First-principles data

When As at infinite dilution in Ti2V3C4 (space group C2/m) is calculated with r²SCAN, the heat of solution of As on C's site is 2.28 eV, the heat of solution of As on C's site at saturation is 3.69 eV and the change of volume by one atom of As on C's site is 13.3 Å³.